DFT results

Crystal, Space group, Case, Theory, Remark, Result
AgScRb2Cl6, "Fm-3m, no. 225", -, SCAN0, -, computed smallest direct gap 5.969 eV
Co2Mn, "Fd-3m, no. 227", -, DFT-PBEsol, -, bulk modulus 181 GPa
Rh5CuS8, "F-43m, no. 216", -, DFT-r2SCAN, -, nearest neighbours (Cu–S) 2.28 Å; nearest neighbours (Rh–S) 2.29 Å
Cd3BeSe4, P-43m, "Er on Cd's site, in the growth that favours it most", r2SCAN+rVV10 with HSE06 band edges, -, formation energy with Fermi level at valence band top (charge +1) -0.35 eV; formation energy with Fermi level at valence band top (charge 0) 1.75 eV; formation energy with Fermi level at valence band top (charge -1) 4.46 eV
Ga3IrSr4, "Pmm2, no. 25", -, DFT-r2SCAN, -, unscreened plasma energy of free electrons 2.57 eV; least unscreened plasma energy over polarisations 2.01 eV; lowest plasmon 10.56 eV; sunlight absorbed by an opaque piece 49 %; daylight through a 10 nm film 37 %; width of hyperbolic range 0.00 eV
PtRh6Cr5, "Immm, no. 71", -, DFT-r2SCAN, -, net moment 0.00 μB per atom
TaScO4, "P2_1, no. 4", "(001) facet, slab thickness = 15.4 Å", DFT-r2SCAN, -, mean distance to the nearest neighbour 2.000 Å; distance between the film's outermost nuclei 14.59 Å; shortest distance between two atoms 1.939 Å
NiGe(001) (Pnma) on a Zn2PN3(100) (Cmc2_1) substrate, -, -, r2SCAN+rVV10, this method failed a lab check: work of separation, work of separation 1.83 J/m²
CrSr2O3Br, "P4/nmm, no. 129", evaluated at temperature T = 600 K, r2SCAN+U+rVV10, -, frequency below which heat is carried (50%) 59 cm-1; frequency below which heat is carried (90%) 305 cm-1
AgYSrSe3, "Cmcm, no. 63", -, r2SCAN+rVV10, -, bulk over shear modulus 2.79; longitudinal sound speed 3.67 km/s; transverse sound speed 1.81 km/s; mean sound speed 2.03 km/s; Debye temperature 206 K; minimum lattice thermal conductivity 0.47 W/(m K)
SiOCl2, "P-1, no. 2", -, r2SCAN+rVV10, -, "electrons per atom (filled shells, Si 3p) 1.0; band centre from the valence band top (filled shells, Si 3p) -4.13 eV; electrons per atom (filled shells, O 2p) 5.2; band centre from the valence band top (filled shells, O 2p) -3.54 eV; electrons per atom (filled shells, Cl 3p) 5.3; band centre from the valence band top (filled shells, Cl 3p) -1.50 eV"
"amorphous Si–Al–O–N (33.5 at.% Si, 5.9 at.% Al, 30.3 at.% O and 30.3 at.% N)", -, -, r2SCAN+rVV10, a learned potential made the glass, Cahill-Pohl minimum thermal conductivity at 300 K 1.4 W/(m K); Cahill-Pohl minimum thermal conductivity at high temperature 1.9 W/(m K); longitudinal speed of sound 8.39 km/s; transverse speed of sound 4.86 km/s